Calculated properties

Task: estimate the HSE06 result for Mn2O5P (space group #15).
Answer: conventional cell volume (Z = 4) 367.7 Å³

Task: estimate the PBEsol result for NbVN2 (space group P-6m2).
Answer: conventional cell volume (4 atoms) 38.22 Å³

Task: estimate the r2SCAN result for In2CuAgSe4 (space group #82).
Answer: conventional cell volume 420.0 Å³ and number of atoms in the cell 16

Q: What does r2SCAN give for MoNb2O8 (space group #1)?
A: The conventional cell volume (Z = 1) is 154.9 Å³ and the volume per atom is 14.08 Å³.